Simulation summary

Compound, Space group, Functional, Remark, Highest phonon wavenumber at q = 0 (without LO–TO splitting) [cm-1]
tetragonal AlCuTi, I4mm, LDA, without LO-TO splitting, 313